DFT results

When C₁₂H₁₆N₂NiO₈ (P1̄) is calculated with r2SCAN+rVV10, the unsigned quadrupole coupling constant (QCC) of Ni is 18.8 MHz and the max. NQR freq. (Ni) is 9.56 MHz.

When MgPdAg14 (Amm2) is calculated with DFT-r2SCAN, the unsigned quadrupole coupling constant (QCC) of Pd is 69.0 MHz and the max. NQR freq. (Pd) is 20.6 MHz.